{"formula": "La2MgSi2", "sg": "P4/mbm", "xc": "r2SCAN", "Fermi-level DOS projected onto La 5d orbitals (per eV per La atom)": 0.62, "Fermi-level DOS projected onto La 4f orbitals (per eV per La atom)": 0.042, "Fermi-level DOS projected onto Si 3p orbitals (per eV per Si atom)": 0.12}
{"formula": "CaSi", "sg": "Pnma", "xc": "r2SCAN", "Fermi-level DOS projected onto Ca 3d orbitals (per eV per Ca atom)": 0.37, "Fermi-level DOS projected onto Si 3p orbitals (per eV per Si atom)": 0.17}
{"formula": "NaCdPS4", "sg": "I-4", "xc": "G0W0+BSE", "lowest direct exciton binding energy [eV]": 1.219, "excitation energy of the lowest-lying bright excitonic state [eV]": 4.451, "real part of the complex refractive index at 589 nm with excitonic effects": 2.107}
{"formula": "CoZr4N5", "sg": "I4/m", "case": "magnetic moments reversed on every other (001) plane", "xc": "r2SCAN", "D(E) averaged from about 0.4 eV below to about 0.4 eV above EF [states/eV per atom]": 0.280, "maximum atom-resolved spin moment [μ_B]": 2.075}
{"formula": "Y2MgPt4Si3", "sg": "P-4m2", "xc": "r2SCAN", "second-order elastic constant C11 [GPa]": 213, "second-order elastic constant C12 [GPa]": 86.9, "second-order elastic constant C13 [GPa]": 132, "second-order elastic constant C33 [GPa]": 205, "second-order elastic constant C44 [GPa]": 58.3, "second-order elastic constant C66 [GPa]": 17.1}
{"formula": "FePt2Zn", "sg": "I4/mmm", "xc": "r2SCAN", "EFG asymmetry parameter η at the Fe site": 0.00, "Zn-site Vzz [×10²¹ V/m²]": -1.39, "EFG asymmetry parameter η at the Zn site": 0.00, "absolute value of the nuclear quadrupole coupling constant of zinc [MHz]": 4.11, "highest zero-field quadrupole resonance frequency of the Zn nuclei [MHz]": 1.23}
{"formula": "zinc-blende Si0.5Ge0.5", "case": "As atom occupying a Si lattice site paired with an As atom occupying a Si lattice site, alloy in an ordered configuration", "xc": "r2SCAN", "remark": "As_Si–As_Si(+2) can rearrange into a lower defect; As_Si–As_Si can rearrange into a lower defect", "(+/2+) double donor level above the valence band [eV]": 0.61}
{"formula": "LaGaSe2", "sg": "Cm", "case": "at T = 300 K", "xc": "r2SCAN+rVV10", "frequency ω at which the normalized cumulative κL reaches 50% [1/cm]": 42, "frequency ω at which the normalized cumulative κL reaches 90% [1/cm]": 104}
{"formula": "B-Ta2O5", "sg": "C2/c", "xc": "r2SCAN", "specific heat c at T = 300 K [J/(g K)]": 0.295}
{"formula": "Ta2SbO7", "sg": "P21", "xc": "r2SCAN+rVV10", "volume [Å³/atom]": 12.2}
{"formula": "ThCr2Si2-type BaNi2As2", "xc": "r2SCAN", "vibrational Helmholtz free energy at 50 K [meV/atom]": 25, "vibrational Helmholtz free energy at 100 K [meV/atom]": 20, "vibrational Helmholtz free energy at 200 K [meV/atom]": -4, "vibrational Helmholtz free energy at 298 K [meV/atom]": -39, "vibrational Helmholtz free energy at 600 K [meV/atom]": -191, "vibrational Helmholtz free energy at 1000 K [meV/atom]": -451}
{"formula": "Ni3PtSi4", "sg": "Pm", "xc": "r2SCAN", "unscreened Drude plasma energy [eV]": 4.84, "lowest principal unscreened plasma frequency [eV]": 4.07, "lowest plasmon energy ħω_pl [eV]": 20.84, "solar energy absorption of an opaque layer [%]": 48, "light transmittance τv of a 10 nm layer [%]": 23, "hyperbolic spectral bandwidth Δ(ħω) [eV]": 0.00}